Calculated properties

* MgLaNS [P4/mmm]: DFT (LDA) (remark: without LO-TO splitting) top optical phonon 305 cm-1
* YAg3Sc2S6 [C2/m]: DFT-r2SCAN (remark: has imaginary modes; without LO-TO splitting) top optical phonon 346 cm-1